{"compound": "hexagonal ScRuP", "space_group": "P-62m", "method": "r2SCAN", "remark": "without LO-TO splitting", "top optical phonon [cm-1]": 373}
{"compound": "CoNb2O6", "space_group": "Pbcn", "method": "r2SCAN0", "calculated band gap [eV]": 4.97}
{"compound": "amorphous Ca0.4Al0.38Si0.22O1.41", "method": "r2SCAN+rVV10", "remark": "a learned potential made the glass", "Cahill-Pohl minimum thermal conductivity at 300 K [W/(m K)]": 1.1, "Cahill-Pohl minimum thermal conductivity at high temperature [W/(m K)]": 1.3, "longitudinal speed of sound [km/s]": 6.25, "transverse speed of sound [km/s]": 3.34}
{"compound": "rock-salt NaH(100)/α-AlAsO4(01-12)", "method": "r2SCAN+rVV10 with HSE06 band edges", "valence offset (film less substrate) [eV]": 2.57, "conduction offset (film less substrate) [eV]": 1.23}
{"compound": "2H-WS2", "space_group": "P63/mmc", "system": "complex formed by a substitutional carbon impurity at the sulfur site and an interstitial hydrogen atom (C_S–H_i)", "method": "HSE06", "binding energy (positive if they attract) (C_S(-1) + H_i(0) → C_S–H_i(-1)) [eV]": 4.02}
{"compound": "Ca2YMg3", "space_group": "P4/mmm", "method": "r2SCAN", "net moment [μB/atom]": 0.06}
{"compound": "orthorhombic Ni2Ge3O8", "space_group": "Cmce", "method": "r2SCAN+U", "net moment [μB/atom]": 0.00}
{"compound": "monoclinic Y5ScN6", "space_group": "C2/m", "system": "hole transport", "method": "r2SCAN + SOC", "remark": "The undoped crystal's own electrons and holes change the coefficient by 10 μV/K or more up to 10¹⁸ per cm³ at 600 K and up to 10¹⁹ at 900 K, and the second set's often at heavier doping and lower temperature too. Those values, of which some even have their sign reversed, hang on the gap, and on giving electrons and holes the same relaxation time. r2SCAN usually makes a gap too narrow. HSE06 gives these bands a gap of 1.05 eV", "highest power factor over relaxation time (300 K) [×10¹⁰ W/(m K² s)]": 11, "highest power factor over relaxation time (600 K) [×10¹⁰ W/(m K² s)]": 37, "highest power factor over relaxation time (900 K) [×10¹⁰ W/(m K² s)]": 81}